DFT results

1. SrLaTi₂O₆ (Pc): r2SCAN+U N_v at 300 K 2.2e+20 cm^-3, splitting between the top valence band and the next same-spin band 0.00 eV
2. CsMgPuTe₃ (Cmcm): r2SCAN+rVV10 N_v at 300 K 1.7e+19 cm^-3, splitting between the top valence band and the next same-spin band 0.17 eV, energy distance to the opposite-spin VBM 0.72 eV
3. Li₂ScNpSe₄ (P2/m): r2SCAN N_v at 300 K 2.6e+19 cm^-3, splitting between the top valence band and the next same-spin band 0.21 eV, energy distance to the opposite-spin VBM 1.63 eV
4. MnV(PO₄)₂(OH)₂ (P1̄): r2SCAN+U N_v at 300 K 1.5e+20 cm^-3, splitting between the top valence band and the next same-spin band 0.65 eV, energy distance to the opposite-spin VBM 0.75 eV
5. Mg30ZnCoO32 (P4/mmm): r2SCAN+U N_v at 300 K 1e+20 cm^-3, splitting between the top valence band and the next same-spin band 0.27 eV, energy distance to the opposite-spin VBM 0.27 eV
6. Na₂CaUCl₈ (P2/m): r2SCAN+U N_v at 300 K 6.7e+20 cm^-3, splitting between the top valence band and the next same-spin band 0.00 eV, energy distance to the opposite-spin VBM 0.51 eV
7. Ca₃YMn₃O₃(BO₃)₄ (Pm): r2SCAN+U N_v at 300 K 1.8e+20 cm^-3, splitting between the top valence band and the next same-spin band 0.02 eV, energy distance to the opposite-spin VBM 1.45 eV
8. FeRhF6 (P-31c): r2SCAN+U N_v at 300 K 8.8e+20 cm^-3, splitting between the top valence band and the next same-spin band 0.00 eV, energy distance to the opposite-spin VBM 0.08 eV
9. Rb₂AgU₂S₆ (C2/m): r2SCAN+rVV10 N_v at 300 K 4.5e+19 cm^-3, splitting between the top valence band and the next same-spin band 0.61 eV, energy distance to the opposite-spin VBM 1.08 eV
10. LiCaWF₈ (I4̄): r2SCAN+U N_v at 300 K 1.4e+21 cm^-3, splitting between the top valence band and the next same-spin band 2.33 eV, energy distance to the opposite-spin VBM 2.42 eV
11. GdRuO₄ (P1̄): r2SCAN N_v at 300 K 7e+19 cm^-3, splitting between the top valence band and the next same-spin band 0.06 eV, energy distance to the opposite-spin VBM 0.08 eV
12. CaZn₃V₄O₁₂ (P1̄): r2SCAN+U N_v at 300 K 2.4e+20 cm^-3, splitting between the top valence band and the next same-spin band 0.13 eV, energy distance to the opposite-spin VBM 1.22 eV
13. Ba₂CeNpS₆ (P2₁/c): r2SCAN+rVV10 N_v at 300 K 5.7e+19 cm^-3, splitting between the top valence band and the next same-spin band 0.00 eV, energy distance to the opposite-spin VBM 0.62 eV
14. LiMo₃O₄(PO₄)₃ (P1̄): r2SCAN+U N_v at 300 K 3e+20 cm^-3, splitting between the top valence band and the next same-spin band 0.16 eV, energy distance to the opposite-spin VBM 0.11 eV
15. Na₂NiSi₄O₁₀ (P1̄): r2SCAN+U N_v at 300 K 7.9e+20 cm^-3, splitting between the top valence band and the next same-spin band 0.03 eV, energy distance to the opposite-spin VBM 0.28 eV
16. Rb₃ScNp₂S₆ (C2/m): r2SCAN+rVV10 N_v at 300 K 5.6e+19 cm^-3, splitting between the top valence band and the next same-spin band 0.00 eV, energy distance to the opposite-spin VBM 2.07 eV